Nb3Co4Cu (space group I4/mmm) (on the lattice of Nb3Ru4Cu) was studied in r2SCAN meta-GGA, where its wavenumber of the lowest-lying optical phonon at the Brillouin zone centre (negative if imaginary) equals 88.58 cm⁻¹.
Within r2SCAN meta-GGA, As2CuSb (space group I-42d, no. 122) ((001)-plane biaxial strain: -3%) is found to have a lattice parameter a of 5.597 Å, a lattice parameter c of 12.01 Å, a mass density of 5.918 g/cm³, a mean nearest-neighbour (NN) spacing of 2.419 Å, a shortest center-to-vertex distance in the Sb coordination polyhedron of 2.641 Å and a longest center-to-vertex distance in the Sb coordination polyhedron of 2.641 Å.
Within r2SCAN meta-GGA, PdRh2Sn4 (space group C2/m, no. 12) is found to have a rhodium 4d density of states at the Fermi energy per eV per rhodium atom of 0.34, a palladium 4d density of states at the Fermi energy per eV per palladium atom of 0.14, a tin 5s density of states at the Fermi energy per eV per tin atom of 0.049 and a tin 5p density of states at the Fermi energy per eV per tin atom of 0.28.
F6ReTl (space group C2/m, no. 12) was studied in r2SCAN meta-GGA, where its effective DOS Nv (T = 300 K) equals 5e+20 cm^-3, its energy separation to the next valence band of the same spin equals 0.03 eV and its energy distance to the opposite-spin VBM equals 2.15 eV.
BaPdAlSi2 (space group I-4m2) was studied in r2SCAN meta-GGA, where its unscreened plasma energy of the conduction electrons equals 4.12 eV, its minimum Drude plasma frequency over polarization directions equals 3.11 eV, its lowest plasmon energy equals 12.84 eV, its αs (opaque sample) equals 49 %, its T_vis of a 10 nm film equals 24 % and its bandwidth of hyperbolic dispersion equals 0.00 eV.
Within r2SCAN meta-GGA, ordered Hf0.5Zr0.5Au2 (space group P4/mmm, no. 123) is found to have an average interband contribution to Im(ε) in the 800–2500 nm range of 24.
Within r2SCAN+rVV10 with HSE06 band edges, CuZn(110)/Y2SiO5(−111) is found to have a Schottky barrier to the conduction band of 2.84 eV.
Within r2SCAN+rVV10, BaCd2K2Te4 (space group C2/m, no. 12) is found to have a formation energy relative to the convex hull of 22 meV/atom, a cohesion energy of 3.00 eV atom⁻¹, a mass density of 4.67 g/cm³ and a formation energy with SOC of -1.130 eV atom⁻¹.
AlGa2NP2 (space group I-4m2, no. 119) was studied in HSE06 hybrid DFT, where its E_form equals -0.39 eV atom⁻¹.
Mg on Ga's site in BaGa(BO3)F2 (space group P63/m) (in the growth that favours it most) was studied in r2SCAN with HSE06 band edges (remark: further charges may be stable), where its formation energy at the VBM for charge state 0 equals 1.60 eV and its formation energy at the VBM for charge state -1 equals 3.73 eV.
C2Ca (space group I4/mmm, no. 139) (under 8 GPa) was studied in GW (G0W0 from PBE), where its calculated band gap equals 2.35 eV.
Within r2SCAN meta-GGA, AuCHfZr (space group R3m, no. 160) is found to have an EFG asymmetry (C) of 0.00.